Task: estimate the r2SCAN+rVV10 result for Sc<sub>3</sub>FeO (Pm-3m).
Answer: magnetic moment 0.23 μB/atom

Task: estimate the r2SCAN+U result for LiCu<sub>3</sub>O<sub>4</sub> (C2/m).
Answer: magnetic moment 0.00 μB/atom

Q: What does DFT (r2SCAN) give for NaOs(PO<sub>4</sub>)<sub>2</sub> (C2/m)?
A: The magnetic moment is 0.00 μB/atom.

Task: estimate the r2SCAN+rVV10 result for Cs<sub>3</sub>LiU<sub>2</sub>Se<sub>6</sub> (C2/m).
Answer: magnetic moment 0.33 μB/atom

Task: estimate the DFT (r2SCAN) result for Sc<sub>2</sub>C (P-3m1).
Answer: magnetic moment 0.00 μB/atom

Task: estimate the AM05 result for W5Si3-type Cr<sub>5</sub>Si<sub>3</sub>.
Answer: magnetic moment 0.00 μB/atom

Task: estimate the DFT (r2SCAN) result for ZnAl2Si2 (Pmm2).
Answer: magnetic moment 0.00 μB/atom

Task: estimate the r2SCAN+rVV10 result for FeHfZrS<sub>5</sub> (P4/nmm).
Answer: magnetic moment 0.04 μB/atom

Q: What does hybrid DFT (HSE06) give for GdPdSn (P-62m)?
A: The magnetic moment is 2.40 μB/atom.

Task: estimate the PBEsol+SOC result for NiCu (I4<sub>1</sub>/amd) (in the AuCu lattice).
Answer: magnetic moment 0.20 μB/atom

Task: estimate the r2SCAN+rVV10 result for K2MoOCl5 (Pnma).
Answer: magnetic moment 0.00 μB/atom

Q: What does DFT (r2SCAN) give for Sr<sub>9</sub>Pb<sub>3</sub>O<sub>2</sub> (P-3m1)?
A: The magnetic moment is 0.00 μB/atom.

Q: What does r2SCAN+U give for Cu3NiO6 (R-3)?
A: The magnetic moment is 0.10 μB/atom.

Task: estimate the DFT (r2SCAN) result for YIn2O2 (R-3m).
Answer: magnetic moment 0.00 μB/atom

Q: What does DFT (r2SCAN) give for double perovskite Ca2CoReO6?
A: The magnetic moment is 0.00 μB/atom.

Q: What does r2SCAN+U give for CsKWF<sub>6</sub> (P-31c)?
A: The magnetic moment is 0.22 μB/atom.

Q: What does r2SCAN+rVV10 give for Pt5Ag7 (P-3m1)?
A: The magnetic moment is 0.00 μB/atom.

Q: What does r2SCAN+rVV10 give for CeSnOSe<sub>2</sub> (P4/nmm)?
A: The magnetic moment is 0.12 μB/atom.

Q: What does DFT (r2SCAN) give for CaPt<sub>4</sub>Ga<sub>2</sub> (P4<sub>2</sub>/mnm)?
A: The magnetic moment is 0.00 μB/atom.

Task: estimate the BEEF-vdW result for Ba<sub>4</sub>HfSn<sub>2</sub>RuO<sub>12</sub> (R-3m).
Answer: magnetic moment 0.10 μB/atom

Task: estimate the DFT (r2SCAN) result for Sc6Al2N (Fm-3m) (remark: the magnetic order is undecided).
Answer: magnetic moment 0.09 μB/atom

Q: What does r2SCAN+U give for CaFe(CO<sub>3</sub>)<sub>2</sub> (P-1)?
A: The magnetic moment is 0.00 μB/atom.

Q: What does DFT (r2SCAN) give for FeAl<sub>15</sub>C<sub>12</sub> (R3m)?
A: The magnetic moment is 0.00 μB/atom.

Task: estimate the r2SCAN+U result for InTi<sub>2</sub>F<sub>8</sub> (Immm).
Answer: magnetic moment 0.09 μB/atom

Task: estimate the PBE0 result for Ca<sub>3</sub>Al<sub>2</sub>O<sub>6</sub> (R-3).
Answer: magnetic moment 0.00 μB/atom

Task: estimate the DFT (r2SCAN) result for Sc<sub>2</sub>HfZr<sub>4</sub>Ti (P4/mmm).
Answer: magnetic moment 0.00 μB/atom

Task: estimate the DFT (r2SCAN) result for MgZnF4 (Cmmm).
Answer: magnetic moment 0.00 μB/atom

Q: What does r2SCAN+U give for AgV<sub>2</sub>O<sub>6</sub> (P-1)?
A: The magnetic moment is 0.00 μB/atom.

Task: estimate the DFT (r2SCAN) result for Ag<sub>7</sub>Au<sub>11</sub>In<sub>2</sub> (R-3m).
Answer: magnetic moment 0.00 μB/atom

Task: estimate the r2SCAN+U result for LiSrLa<sub>3</sub>FeO<sub>8</sub> (Amm2).
Answer: magnetic moment 0.00 μB/atom

Q: What does DFT (r2SCAN) give for K3PaU2O9 (P-3m1)?
A: The magnetic moment is 0.00 μB/atom.

Q: What does DFT (r2SCAN) give for BiRhSe (P213)?
A: The magnetic moment is 0.00 μB/atom.